Ge2SnF8 in C2/m by r2SCAN+rVV10 → unit-cell volume (Z = 2) 325.2 Å³
intermetallic AgIn in P-3m1 by PET-OMAD-S (machine-learned potential) → unit-cell volume 81.75 Å³, number of formula units Z 2
intermetallic Pd4Cu3Ag in P4/mmm by r2SCAN → unit-cell volume (8 atoms) 112.1 Å³
Eu3Zn6Al3SiGe2 in C2 by PET-OMat-S (machine-learned potential) → unit-cell volume (30 atoms) 586.2 Å³
tungsten niobium vanadium telluride (W2NbVTe8) in Imm2 by r2SCAN+rVV10 → unit-cell volume 633.4 Å³, number of atoms in the cell 24, volume per atom 26.39 Å³
manganese aluminum carbide (Mn4AlC) in I422 by SevenNet-l3i5 (machine-learned potential) → unit-cell volume (12 atoms) 124.9 Å³
intermetallic CaNi2Zn10 in Fmmm by r2SCAN → unit-cell volume (Z = 4) 759.7 Å³
copper aluminum gallium oxide (Cu3AlGa2O6) in C2/m by MACE-MPA-0 (machine-learned potential) → unit-cell volume 265.8 Å³, number of formula units Z 2
intermetallic PdAg3 in Pm-3m by r2SCAN → unit-cell volume (4 atoms) 66.38 Å³
intermetallic LaIrIn3 in I4mm by r2SCAN (remark: doubtful: it relaxed to a cell whose proportions differ from the given one's by over 8%) → unit-cell volume 246.3 Å³, number of formula units Z 2
SrAl2SiO3N2 in P212121 by r2SCAN → unit-cell volume 450.0 Å³, number of atoms in the cell 36, volume per atom 12.50 Å³
T′-lanthanum copper oxide in I4/mmm by PBEsol → unit-cell volume 196.1 Å³, number of atoms in the cell 14, volume per atom 14.01 Å³
intermetallic Mg14MoGa in Amm2 by PBEsol → unit-cell volume 661.7 Å³, number of formula units Z 2
MgCd2S2Se in Imm2 by vdW-DF2 → unit-cell volume (Z = 2) 333.7 Å³
strontium tin fluoride (SrSn2F11) in Cmmm by r2SCAN → unit-cell volume 485.5 Å³, number of formula units Z 2
ScSbS3 in P2_1/m by r2SCAN+rVV10 → unit-cell volume 232.5 Å³, number of formula units Z 2